{"compound": "monoclinic Sr2NbN3", "space_group": "C2/c", "method": "HSE06, on the structure from r2SCAN+rVV10, of the electrons alone, at long wavelengths", "refractive index from the HSE06 hybrid functional": 2.302, "Δn (HSE06)": 0.065}